Simulation summary

With DFT-PBEsol, we obtain for the (010) surface of Ag2Te3S (Cc) (6.0 Å film) a computed energy band gap of 0.00 eV.
With HSE06+D3(BJ), we obtain for LiCdCl3 (C2/m) a computed energy band gap of 4.86 eV.
With DFT-PBEsol, we obtain for the Zr₂PbC MAX phase(112̄0) surface (d_slab = 6.7 Å) a computed energy band gap of 0.00 eV.
Calculations on monoclinic La₂AgAuIn₂Ga₄ (C2) (biaxially strained by +1.6% in the (001) plane, cell otherwise fixed) with HSEsol+SOC yield a computed energy band gap of 0.00 eV.